SrCu(SeO4)2 (space group P-1) by r2SCAN meta-GGA => calculated band gap 1.34 eV
Na2PtO3 (space group C2/m) by HSE06 hybrid DFT => calculated band gap 3.17 eV
Ba2CdRuO6 (space group C2/m) by HSE06 hybrid DFT => calculated band gap 0.96 eV
Si2SeS3 (space group Cm) by r2SCAN+rVV10 => calculated band gap 2.79 eV